Crystal  Symmetry  Method  Result
WMoRh2  P4/mmm  r²SCAN  average volume per atom 14.6 A^3/atom
Ce3Co2Si4  C2/m  r²SCAN  shear modulus G 63 GPa; Young's modulus of elasticity 152 GPa